| Crystal | Symmetry | Method | Remark | Result |
|---|---|---|---|---|
| AgAlY2 | P4/mmm, #123 | r²SCAN | - | conventional cell volume (Z = 1) 96.00 Å³; volume per atom 24.00 Å³ |
| InPdTb | P-62m, #189 | r²SCAN | - | conventional cell volume 196.2 Å³; number of formula units Z 3 |
| S4SnTi | P-6m2, #187 | r2SCAN+rVV10 | - | conventional cell volume (6 atoms) 126.6 Å³; volume per atom 21.10 Å³ |
| GeSb2Te4 | Cm, #8 | rev-vdW-DF2 | - | conventional cell volume (Z = 2) 444.3 Å³ |
| SiTe15Zn16 | I-43m, #217 | r2SCANh | - | conventional cell volume 1791 Å³; number of atoms in the cell 64 |
| BiTl | F-43m, #216 | SevenNet-l3i5 (machine-learned potential) | - | conventional cell volume (8 atoms) 354.3 Å³ |
| Au5Ba | P6/mmm, #191 | GGA-PBEsol | - | conventional cell volume 128.0 Å³; number of atoms in the cell 6; volume per atom 21.33 Å³ |
| AgF6FeNi | P42/mmc, #131 | r2SCAN+U | - | conventional cell volume 239.9 Å³; number of atoms in the cell 18; volume per atom 13.33 Å³ |
| beta-GaSe | - | GGA-PBE | - | conventional cell volume (Z = 4) 229.8 Å³ |
| Ni2PdPtSi4 | Pm, #6 | BLYP | - | conventional cell volume 118.5 Å³; number of formula units Z 1 |
| Ge8Pb2S3SeTe6 | Cm, #8 | PET-OMAD-S (machine-learned potential) | - | conventional cell volume 1000 Å³; number of formula units Z 2; volume per atom 25.00 Å³ |
| AlBa2Zn | P4/mmm, #123 | GGA-PBEsol | - | conventional cell volume (4 atoms) 131.0 Å³ |
| AgAl2IO3 | Cm, #8 | OFR2 | - | conventional cell volume 219.3 Å³; number of atoms in the cell 14 |
| AgAu2CuSn2 | Immm, #71 | PET-OMAD-S (machine-learned potential) | - | conventional cell volume 224.4 Å³; number of atoms in the cell 12; volume per atom 18.70 Å³ |
| Gd3InNa2S6 | C2/m, #12 | GGA-PBEsol | - | conventional cell volume (24 atoms) 568.3 Å³; volume per atom 23.68 Å³ |
| InN3Sc2 | Pmmn, #59 | r2SCAN+D3(BJ)+SOC | - | conventional cell volume 140.0 Å³; number of atoms in the cell 12 |
| calcite-type AlBO3 | R-3c, #167 | GGA-PBEsol | - | conventional cell volume (hexagonal axes) 238.2 Å³; number of formula units Z 6 |
| BaLi4Sb2 | C2/m, #12 | r²SCAN | - | conventional cell volume (Z = 2) 348.0 Å³ |
| WPF | P-6m2 | LDA | - | conventional cell volume (6 atoms) 84.88 Å³; volume per atom 14.15 Å³ |
| AgLaO2 | R-3m, #166 | GGA-PBE | - | conventional cell volume (hexagonal axes, 12 atoms) 236.4 Å³ |
| Al3Bi2P3S3 | Pmm2, #25 | GGA-PBEsol | - | conventional cell volume (Z = 1) 277.9 Å³ |
| LaRhIn | P-62m | GGA-PBE | - | conventional cell volume (Z = 3) 212.4 Å³ |
| MgSn4Te5 | I4/m, #87 | GGA-PBEsol | - | conventional cell volume (20 atoms) 603.8 Å³ |
| SSeSn | Pbcm, #57 | LDA | - | conventional cell volume (Z = 4) 346.8 Å³ |
| AsO2S4Sb3 | Cm, #8 | r2SCAN+D3(BJ) | - | conventional cell volume 421.1 Å³; number of formula units Z 2 |
| BaO4Tl2 | P21/m, #11 | r2SCANh | - | conventional cell volume (14 atoms) 238.1 Å³ |
| Ag2AsKO4 | I-42m, #121 | r²SCAN | - | conventional cell volume (Z = 2) 244.6 Å³ |
| Br6Li5Na | C2/m, #12 | r²SCAN | - | conventional cell volume (24 atoms) 517.7 Å³ |
| CdHgMgS3 | P3m1, #156 | LDA | - | conventional cell volume 284.9 Å³; number of formula units Z 2 |
| HfNi2Si2 | I4/mmm, #139 | r²SCAN | - | conventional cell volume (10 atoms) 133.5 Å³; volume per atom 13.35 Å³ |
| AsLa | F-43m, #216 | SevenNet-0 (machine-learned potential) | - | conventional cell volume (8 atoms) 312.1 Å³ |
| NbO5Ta | Pm, #6 | CHGNet 0.3.0+D3(BJ) (machine-learned potential) | doubtful | conventional cell volume 98.83 Å³; number of formula units Z 1 |